1. Ge2SnSi2C3 [P1]: r2SCAN volume of the unit cell (16 atoms) 232.1 Å³
2. La3Cu [P4/mmm]: r2SCAN+SOC volume of the unit cell 122.4 Å³, number of atoms in the cell 4